Calculated properties

| formula | space group | method | result |
|---|---|---|---|
| CrPd<sub>14</sub>Cu | P4/mmm | r²SCAN | average Bader volume of Cr 10.3 Å³; average Bader volume of Pd 15.2 Å³; average Bader volume of Cu 11.2 Å³ |
| Li<sub>4</sub>FeNbO<sub>6</sub> | C2 | r²SCAN+U | average Bader volume of Li 3.0 Å³; average Bader volume of Fe 7.4 Å³; average Bader volume of Nb 8.7 Å³; average Bader volume of O 13.8 Å³ |
| ZnAl14Si | Amm2 | r²SCAN | average Bader volume of Zn 16.5 Å³; average Bader volume of Al 15.2 Å³; average Bader volume of Si 22.7 Å³ |
| CaHf<sub>15</sub>O<sub>31</sub> | P1 | r²SCAN | average Bader volume of Ca 11.6 Å³; average Bader volume of Hf 10.0 Å³; average Bader volume of O 12.8 Å³ |
| La<sub>2</sub>RuRh<sub>3</sub>As<sub>4</sub> | P-4m2 | r²SCAN | average Bader volume of La 20.6 Å³; average Bader volume of Ru 18.6 Å³; average Bader volume of Rh 18.3 Å³; average Bader volume of As 17.6 Å³ |
| BaCa<sub>2</sub>F<sub>8</sub> | C2/m | r²SCAN | average Bader volume of Ba 23.6 Å³; average Bader volume of Ca 11.4 Å³; average Bader volume of F 14.5 Å³ |
| LaInO3 | P63/mmc | r²SCAN | average Bader volume of La 18.3 Å³; average Bader volume of In 14.4 Å³; average Bader volume of O 15.3 Å³ |
| RbSrAcCl<sub>6</sub> | P-31c | r²SCAN+rVV10 | average Bader volume of Rb 29.1 Å³; average Bader volume of Sr 19.0 Å³; average Bader volume of Ac 24.9 Å³; average Bader volume of Cl 39.2 Å³ |
| VNiPd | Imm2 | r²SCAN | average Bader volume of V 9.8 Å³; average Bader volume of Ni 12.3 Å³; average Bader volume of Pd 16.2 Å³ |
| CrAmS3 | Pnma | r²SCAN | average Bader volume of Cr 9.6 Å³; average Bader volume of Am 19.2 Å³; average Bader volume of S 22.0 Å³ |
| W<sub>8</sub>Ru | I4/mmm | r²SCAN | average Bader volume of W 15.6 Å³; average Bader volume of Ru 16.7 Å³ |
| NaLiHgTe<sub>2</sub> | C2/m | r²SCAN+rVV10 | average Bader volume of Na 10.9 Å³; average Bader volume of Li 4.0 Å³; average Bader volume of Hg 28.9 Å³; average Bader volume of Te 50.6 Å³ |